Calculated properties

We ran DFT (r2SCAN) on Fe3Ti5 [Im-3m] and found that its total magnetization per formula unit is 1.27 μ_B.
When Pb2O3 [P2_1/c] is calculated with DFT (PBEsol), the total magnetization per formula unit is 0.00 μ_B.
We ran DFT (r2SCAN) on defect zinc-blende Si3P4 and found that its total magnetization per formula unit is 0.00 μ_B.
We ran hybrid DFT (HSE06) on Zr5F16 [P4/nnc] and found that its total magnetization per formula unit is 0.00 μ_B.